Compound & Symmetry & System & Method & Remark & Average in-plane stress (σxx + σyy)/2 (tensile > 0) [GPa] \\
\hline
delafossite AlCuO2 & No. 166 & (0001)-plane biaxial strain: -0.5% & GGA-PBEsol & doubtful & -1.817 \\